Computed values

1. Hf6RhSn2 [No. 189]: r2SCAN unit cell volume (Z = 1) 189.6 Å³